Calculated properties

compound  space group  case  functional  valence band maximum below the vacuum level [eV]
Cs$_{2}$CuGaCl$_{6}$  No. 225  (111) surface plane  r2SCAN  5.0
Sr2NiUO6  P21/c  (001) surface, ending in Sr2O2 over 2 O, from the bulk band edges  r2SCAN+U  3.9
Sr$_{6}$HfO$_{8}$  No. 225  (100) surface plane, terminated by Sr$_{2}$HfO$_{4}$ over O, from the bulk band edges  r2SCAN  4.6
alpha-Gd$_{2}$NCl$_{3}$  -  (110) surface plane, terminated by half a plane of Cl over Cl, pattern: 1 of 2 that end so, from the bulk band edges  HSE06  6.9
GeSeS  No. 14  (100) surface plane  r2SCAN  6.4
GeSiS4  I-4  (101) surface, ending in half a plane of S over S and Si, from the bulk band edges  HSE06  8.4
CaSn$_{2}$O$_{3}$  No. 62  isolated sheet, 1L  LDA  5.1
Ba(SCN)2  C2/c  (100) surface, ending in S over C, from the bulk band edges  r2SCAN  6.8
In$_{2}$Te$_{3}$  No. 167  (0001) surface plane, d$_{slab}$ = 10.0 Å  HSE06  5.9
CaGe(PO$_{4}$)$_{2}$  No. 15  (20$\bar{1}$) surface plane, terminated by half a plane of CaO$_{2}$ over 2 O, P, GeO$_{2}$, P, 2 O, CaO$_{2}$ and 2 O, from the bulk band edges  r2SCAN  8.3
RbVO$_{3}$  No. 57  (100) surface plane, terminated by Rb over O, from the bulk band edges  HSE06  6.2
Cu$_{2}$ZnSiTeSe$_{3}$  No. 8  (110) surface plane, terminated by half a plane of Zn over Te, from the bulk band edges  r2SCAN  4.4
ZrMoO$_{5}$  No. 15  (100) surface plane  r2SCAN  7.5
Mg2Nb2O7  C2/m  (110) surface, ending in O over O and Mg, from the bulk band edges  r2SCAN  8.0
Cs2Tl3Cl5  C2/m  (010) surface, 4.6 Å film  HSE06  5.8
Pb2SeTe  Pmn21  (100) surface, 11.1 Å film  PBEsol  4.6